First-principles data

[r2SCAN meta-GGA] LaNiP (P63/mmc): elastic constant C11 = 192 GPa, elastic constant C12 = 90.9 GPa, elastic constant C13 = 78.3 GPa, elastic constant C33 = 157 GPa, elastic constant C44 = 53.8 GPa
[r2SCAN meta-GGA] monoclinic BaSiP2O8 (C2/m): elastic constant C46 = -3.0 GPa
[r2SCAN+U+rVV10] monoclinic Mn2MgBr6 (C2/m): elastic constant C44 = 13.0 GPa, elastic constant C55 = 17.0 GPa, elastic constant C66 = 14.3 GPa, elastic constant C15 = 6.7 GPa, elastic constant C25 = 5.1 GPa, elastic constant C35 = 11.0 GPa
[r2SCAN+rVV10] tetragonal Ti2SiAsTe2 (P-4m2): elastic constant C11 = 174 GPa, elastic constant C12 = 47.5 GPa, elastic constant C13 = 20.5 GPa, elastic constant C33 = 47.2 GPa, elastic constant C44 = 19.3 GPa, elastic constant C66 = 71.6 GPa
[r2SCAN+rVV10] RbVSe2 (Fddd): elastic constant C44 = 5.2 GPa, elastic constant C55 = 5.2 GPa, elastic constant C66 = 11.4 GPa
[r2SCAN meta-GGA] tetragonal Ru5Zr4Sc (P4/mmm): elastic constant C11 = 352 GPa, elastic constant C12 = 101 GPa, elastic constant C13 = 96.1 GPa, elastic constant C33 = 347 GPa, elastic constant C44 = 67.0 GPa, elastic constant C66 = 69.6 GPa
[r2SCAN+rVV10] triclinic C14H20Cl2N4O4 (P-1): elastic constant C11 = 24.6 GPa, elastic constant C12 = 14.0 GPa, elastic constant C13 = 7.1 GPa, elastic constant C22 = 27.2 GPa, elastic constant C23 = 11.2 GPa, elastic constant C33 = 15.4 GPa
[r2SCAN meta-GGA] cubic GaZnPtPd (F-43m): elastic constant C11 = 179 GPa, elastic constant C12 = 182 GPa, elastic constant C44 = 74.0 GPa
[r2SCAN meta-GGA] monoclinic Sn2Cr3Se8 (C2/m): elastic constant C11 = 103 GPa, elastic constant C12 = 22.9 GPa, elastic constant C13 = 25.9 GPa, elastic constant C22 = 97.3 GPa, elastic constant C23 = 18.0 GPa, elastic constant C33 = 60.8 GPa
[r2SCAN+rVV10] tetragonal GeO (I4/m) (remark: elastically unstable): elastic constant C16 = 0.5 GPa
[r2SCAN meta-GGA] Y2Pd2Cu (Immm): elastic constant C11 = 142 GPa, elastic constant C12 = 103 GPa, elastic constant C13 = 72.9 GPa, elastic constant C22 = 125 GPa, elastic constant C23 = 71.6 GPa, elastic constant C33 = 151 GPa
[r2SCAN meta-GGA] tetragonal Bi2CoZr4 (I4/mcm): elastic constant C11 = 146 GPa, elastic constant C12 = 47.3 GPa, elastic constant C13 = 51.3 GPa, elastic constant C33 = 178 GPa, elastic constant C44 = 45.2 GPa, elastic constant C66 = 58.2 GPa
[r2SCAN meta-GGA] orthorhombic Pd3Ni3Fe2 (Pmmm): elastic constant C44 = 112 GPa, elastic constant C55 = 109 GPa, elastic constant C66 = 106 GPa
[r2SCAN+rVV10] rhombohedral AuBiSe2 (R-3m): elastic constant C11 = 46.0 GPa, elastic constant C12 = 29.0 GPa, elastic constant C13 = 52.1 GPa, elastic constant C33 = 151 GPa, elastic constant C44 = 0.7 GPa, elastic constant C14 = 2.7 GPa
[r2SCAN meta-GGA] orthorhombic Pd3Ca3Ge2 (Pnma): elastic constant C44 = 29.5 GPa, elastic constant C55 = 25.8 GPa, elastic constant C66 = 27.3 GPa
[r2SCAN+rVV10] K2NaH2IO6·4H2O (P-1): elastic constant C44 = 14.0 GPa, elastic constant C55 = 7.7 GPa, elastic constant C66 = 19.2 GPa, elastic constant C14 = -1.7 GPa, elastic constant C15 = 0.8 GPa, elastic constant C16 = -4.3 GPa
[r2SCAN meta-GGA] orthorhombic PtPd4Mn (Cmmm): elastic constant C44 = 95.2 GPa, elastic constant C55 = 97.5 GPa, elastic constant C66 = 95.3 GPa
[r2SCAN+rVV10] La2MgS4 (Pnma): elastic constant C44 = 17.8 GPa, elastic constant C55 = 20.2 GPa, elastic constant C66 = 20.9 GPa
[r2SCAN+U] triclinic Ti8BaO16 (P-1): elastic constant C45 = -0.3 GPa, elastic constant C46 = -0.5 GPa, elastic constant C56 = -7.3 GPa
[r2SCAN meta-GGA] orthorhombic In3Zr7N2 (Cmmm): elastic constant C11 = 237 GPa, elastic constant C12 = 86.1 GPa, elastic constant C13 = 106 GPa, elastic constant C22 = 177 GPa, elastic constant C23 = 77.4 GPa, elastic constant C33 = 242 GPa
[r2SCAN meta-GGA] ScW2Mo8 (C2/m): elastic constant C44 = 92.0 GPa, elastic constant C55 = 103 GPa, elastic constant C66 = 95.6 GPa, elastic constant C15 = -16.8 GPa, elastic constant C25 = -2.4 GPa, elastic constant C35 = 15.0 GPa
[r2SCAN meta-GGA] orthorhombic MoTiB4 (Immm): elastic constant C44 = 222 GPa, elastic constant C55 = 227 GPa, elastic constant C66 = 266 GPa
[r2SCAN meta-GGA] triclinic Ta2Bi4O11 (P-1): elastic constant C24 = -1.3 GPa, elastic constant C25 = -6.7 GPa, elastic constant C26 = 0.7 GPa, elastic constant C34 = 1.6 GPa, elastic constant C35 = -24.2 GPa, elastic constant C36 = -3.2 GPa
[r2SCAN meta-GGA] monoclinic Hf5N2 (C2/c): elastic constant C46 = 1.0 GPa